DFT results

Zn4P6N12S (I-43m), interstitial S by r2SCAN with HSE06 band edges => emission linewidth at room temperature for hole capture by the -1 charge state 0.68 eV
Mg5Se4S (Immm) by hybrid DFT (HSE06) => calculated min. direct gap 2.71 eV
HfAl2Ga6 (P6/mmm) by DFT-PBEsol => calculated band-gap energy 0.0 eV
CuNi2(PO4)2 (P21/c), (010) surface, ending in O (out of PO2) over PO (out of PO2), Ni, O, O, Cu, O, O, Ni and PO2 by r2SCAN+U => magnetic moment within the atomic spheres of the uppermost Ni atoms 1.65 Bohr magnetons, magnetic moment within the atomic spheres of the uppermost Cu atoms 0.65 Bohr magnetons
strontium uranium tantalum oxide (SrUTaO₆) (P3̄1c) by r2SCAN+U => energy separation to the next valence band of the same spin 0.00 eV, E_VBM − E_VBM(opposite spin) 1.33 eV
MgHg3STe3 (Amm2) by PET-OMat-S (machine-learned potential) => incompressibility 36 GPa
BaCa2Si3O9 (P-1), at 300 K by DFT (r2SCAN) => 3rd-order/2nd-order force ratio in percent for thermal displacements with classical statistics 14, percent of heat-carrying phonon scattering due to four-phonon processes 9, wave-like tunneling share of κL in percent 16
ZnRu₂(NH₃)₆Br₇ (P2₁/m) by r2SCAN+rVV10 => energy above hull (E_hull) 28 meV atom⁻¹, cohesive energy 3.38 eV per atom, theoretical density 3.38 g/cm^3
gold gallium selenide (AuGaSe₂) (I4̄2d) by B3LYP => volume per atom 26 Å3/atom
ZnGa₄As₄S (R3m), vacancy on the S sublattice (VS), in the growth that favours it most by r2SCAN with HSE06 band edges => defect formation energy at mid-gap 1.43 eV
ordered Ga₀.₅Al₀.₅BSb₂ (Pmm2) by evGW0@r2SCAN => calculated band-gap energy 0.5 eV
lutetium tungsten oxide (LuWO₄) (P2/c) by r2SCAN+U => theoretical density 9.93 g/cm^3, signed distance to the hull of all other phases (positive above) 9 meV atom⁻¹
intermetallic Th₂Mn₂Co₁₅ (101̄1) surface (R3̄m) by DFT (r2SCAN) => surface energy 2.0 J m⁻²
intermetallic CaCuAg (Imma) by DFT-PBEsol => electronic density of states near the Fermi level (within about 0.2 eV) 0.615 states/eV per atom, Hill-averaged shear modulus GH 20.68 GPa, Hill Young's modulus EH 56.41 GPa, free-carrier plasma energy averaged over all directions 4.794 eV, orientation-averaged ρλ product 12.63 10⁻¹⁶ Ω m², Poisson's ratio (Voigt–Reuss–Hill average) 0.364
Mn(SO4)2 (R3) by r2SCAN+U => B/G ratio 1.34, vl 5.70 km s⁻¹, transverse speed of sound 3.49 km s⁻¹, average acoustic velocity 3.85 km s⁻¹, Debye temperature (ΘD) 499 K, glass limit of κ_lat 1.3 W/mK
Ba₂Cu(AsO₄)₂ (C2/m), at 600 K by DFT (r2SCAN) => median phonon mean free path for heat conduction 5.7 nm, v_median of heat-carrying phonons 2.2 km s⁻¹, median relaxation time of heat-carrying phonons 2.4 ps